First-principles data

Cr8N [P42/mnm] by HSE06 → conventional cell volume 190.7 Å³, number of atoms in the cell 18
orthorhombic magnesium silicon diphosphide [Pna2<sub>1</sub>] by HSEsol → conventional cell volume 329.9 Å³, number of formula units Z 4
W2Mo2Se7Te [P3m1] by GFN1-xTB (tight binding) → conventional cell volume 230.1 Å³, number of formula units Z 1
ilmenite-type lithium metatantalate by PBE → conventional cell volume (hexagonal axes, 30 atoms) 345.9 Å³
hexagonal Mn<sub>3</sub>VTa<sub>2</sub> [P6<sub>3</sub>/mmc] by r2SCAN → conventional cell volume (12 atoms) 170.8 Å³, volume per atom 14.23 Å³
triclinic ZnCu<sub>4</sub>Ge [P-1] by PBEsol → conventional cell volume 74.76 Å³, number of atoms in the cell 6, volume per atom 12.46 Å³
ThCr2Si2-type Pd<sub>2</sub>SrSb<sub>2</sub> by MS2 → conventional cell volume (10 atoms) 232.7 Å³
orthorhombic Sn<sub>3</sub>Ru<sub>2</sub> by r2SCAN → conventional cell volume 763.2 Å³, number of atoms in the cell 40, volume per atom 19.08 Å³